First-principles data

r²SCAN+rVV10 gives triclinic Ge3Se4 [#2] a unit cell volume of 389.6 Å³, a number of atoms in the cell of 14 and a volume per atom of 27.83 Å³.
EAM (force field) predicts that Ti2WCu6 [P6/mmm] has a cell volume V of 124.6 Å³ and a number of formula units Z of 1.
DFT (r2SCAN) predicts that rhombohedral TaNa3SSe3 [#160] has a cell volume (hexagonal axes, Z = 3) of 1057 Å³ and a volume per atom of 44.05 Å³.
PET-MAD-S 1.6 (machine-learned potential) predicts that cubic AlTlLi2 [#225] has a unit cell volume (16 atoms) of 282.8 Å³.
EAM (force field) predicts that orthorhombic PtPd2Fe [#47] has a cell volume of 55.35 Å³ and a number of atoms in the cell of 4.
r²SCAN+rVV10 gives GeS [F-43m] a unit cell volume of 217.7 Å³ and a number of formula units Z of 4.
optB86b-vdW gives orthorhombic CoSi [#62] a volume of the unit cell of 92.25 Å³ and a number of atoms in the cell of 8.
DFT (LDA) predicts that rhombohedral CdCN2 [#166] has a cell volume (hexagonal axes) of 151.6 Å³ and a number of atoms in the cell of 12.
DFT (r2SCAN) predicts that Rh3BO6 [Pnma] has a cell volume of 391.6 Å³ and a number of atoms in the cell of 40.
DFT (PBEsol) predicts that monoclinic NbTa5C3 [#8] has a unit-cell volume of 245.7 Å³, a number of formula units Z of 2 and a volume per atom of 13.65 Å³.
r²SCANh predicts that 9R-BaRuO3 [R-3m] has a cell volume (hexagonal axes) of 617.9 Å³ and a number of atoms in the cell of 45.
DFT (r2SCAN) predicts that LiNd2Si2 [P4/mbm] has a unit-cell volume (Z = 2) of 239.1 Å³.
DFT (r2SCAN) gives monoclinic Co3Ca2O8 [#12] a cell volume V of 287.0 Å³ and a number of formula units Z of 2.
DFT (PBE) gives HfZrGe2O8 [I-4m2] a cell volume V of 289.7 Å³ and a number of atoms in the cell of 24.
optB88-vdW gives orthorhombic Al2GeSe [#47] a volume of the conventional unit cell (Z = 1) of 78.93 Å³.
DFT (r2SCAN) predicts that W2FePt9 [P4/mmm] has a volume of the unit cell of 181.7 Å³ and a number of formula units Z of 1.
optB88-vdW gives orthorhombic AlGaCuAu [#67] a cell volume V of 263.7 Å³ and a number of formula units Z of 4.
PBE0 gives monoclinic Cs6LaScAs4O16 [#12] a volume of the unit cell (Z = 2) of 1066 Å³.
r²SCAN+rVV10 gives hexagonal Al2Sr3C12 [#187] a cell volume of 234.3 Å³ and a number of atoms in the cell of 17.
r²SCAN+rVV10 predicts that Sc2SbTe [R-3m] has a cell volume (hexagonal axes) of 302.6 Å³ and a number of formula units Z of 3.
PET-MAD-S 1.6 (machine-learned potential) predicts that tetragonal AlAgO2 [#122] has a volume of the unit cell (16 atoms) of 203.6 Å³.
hybrid DFT (HSE06) predicts that orthorhombic Zr4CN [#65] has a unit cell volume of 197.3 Å³, a number of formula units Z of 2 and a volume per atom of 16.44 Å³.
DFT (PBEsol) gives Hg4SSe3 [Cm] a unit cell volume of 447.3 Å³ and a number of formula units Z of 2.
DFT (PBE) predicts that rock-salt NaF [#225] has a volume of the unit cell (Z = 4) of 103.5 Å³ and a volume per atom of 12.94 Å³.